First-principles data

1. rhombohedral K<sub>2</sub>Mn(CO<sub>3</sub>)<sub>2</sub> (space group R-3m, no. 166): r²SCAN+U elastic constant (C11) 152 GPa, elastic constant (C12) 57.8 GPa, elastic constant (C13) 34.8 GPa, elastic constant (C33) 59.9 GPa, elastic constant (C44) 8.7 GPa, elastic constant (C14) 0.5 GPa
2. orthorhombic Ca<sub>3</sub>Zn<sub>4</sub>Ge<sub>4</sub> (space group Immm, no. 71): r²SCAN elastic constant (C11) 100 GPa, elastic constant (C12) 25.1 GPa, elastic constant (C13) 27.0 GPa, elastic constant (C22) 150 GPa, elastic constant (C23) 37.5 GPa, elastic constant (C33) 156 GPa
3. orthorhombic Sc<sub>3</sub>ZrPt<sub>2</sub> (space group Pmc2<sub>1</sub>, no. 26): r²SCAN elastic constant (C44) 15.1 GPa, elastic constant (C55) 44.2 GPa, elastic constant (C66) 48.2 GPa
4. hexagonal AgCuSc<sub>2</sub>O<sub>4</sub> (space group P-6m2, no. 187): r²SCAN elastic constant (C11) 220 GPa, elastic constant (C12) 70.7 GPa, elastic constant (C13) 93.8 GPa, elastic constant (C33) 373 GPa, elastic constant (C44) 14.3 GPa